Simulation summary

r2SCAN gives Ca2Ta2O6F (Fd-3m) a hydrostatic bulk modulus of 152 GPa.
r2SCAN gives tetragonal LiNi2P2 (No. 139) a lowest optical phonon at the zone centre (negative if imaginary) of 168.1 cm⁻¹.
r2SCAN predicts that orthorhombic-I ZrO2 (No. 61) has a mean phonon frequency (Zr) of 227 cm-1 and a mean phonon frequency (O) of 448 cm-1.
r2SCAN predicts that hexagonal ErCuPb (No. 186) has an energy of formation of -0.60 eV per atom.